Compound, Symmetry, Case, Theory, Result
Si2H4O(OH)Cl, P1, -, r²SCAN+D4, D_calc 1.50 g/cm3; E_compound − E_competing phases 121 meV atom⁻¹
ZnBa2N2, Ibam, -, r²SCAN+rVV10, D_calc 6.51 g/cm3; cohesive energy of the solid 3.60 eV/atom
TiPdCa2O6, P2_1/m, -, DFT-r2SCAN, formation energy per atom -2.55 eV/atom
BeIrLu, I4_1md, -, DFT-r2SCAN, cell volume per atom 16.7 A^3/atom
ZrCaLi2Se4, C2, -, DFT-r2SCAN, cell volume per atom 22.5 A^3/atom
Ac2NiReO6, R-3, -, r²SCAN+U+rVV10, magnetic moment per atom 0.00 μ_B/atom
Ir2V5Si, Pmm2, NSP calculation, DFT-r2SCAN, D_calc 10.45 g/cm3; cohesive energy of the solid 5.86 eV/atom; Fermi-level density of states 0.918 per eV per atom
CH5PO, C2/m, -, r²SCAN+rVV10, D_calc 1.36 g/cm3; E_compound − E_competing phases 261 meV atom⁻¹; cohesive energy of the solid 3.53 eV/atom